Br₄CsF₂RbV (I-4m2) by DD-r²SCANH (remark: another spin order may be lower) → net moment per formula unit 1.00 μB
O₆Sr₂TeZn (I4/m) by DFT (r2SCAN) → magnetic moment 0.00 μB/formula unit
molybdenum germanide (Mo₅Ge₃) (P6₃/mcm) by r²SCAN+D4 (remark: in its own antiferromagnetic order) → total magnetic moment 0.00 μB/formula unit
Co₂Rh₇ intermetallic (P-31m) by DFT (r2SCAN) → magnetic moment 0.00 μB per formula unit
ScCo2 (Fd-3m) by r²SCAN+D4 → net moment 2.1 μB/formula unit
Cu₄MnSe₂Te₂ (C2) by hybrid DFT (HSE06) (remark: another spin order may be lower) → magnetic moment 3.24 μB per formula unit
nickel gallium fluoride (NiGaF₆) (R-3) by DFT (r2SCAN) → total spin moment 0.00 μB per formula unit
Fe₄CoRh₃ intermetallic (Im-3m) by DFT (r2SCAN) → magnetic moment 17.96 μB/formula unit
manganese platinum selenide (Mn₂PtSe₆) (C2/m) by r²SCAN+rVV10 → magnetic moment 0.00 μB/formula unit
iron tantalum sulfide (FeTa₃S₆) (P6₃22) by DFT (PBE) → net magnetic moment per f.u. 0.00 μ_B
MgTiZnIn intermetallic (Pmmm) by DFT (r2SCAN) → net magnetisation 0.00 μB per formula unit
LiPrIn₂ intermetallic (Cmcm) by r²SCAN+rVV10 (remark: 4f moments left out) → net magnetic moment per f.u. 0.00 μ_B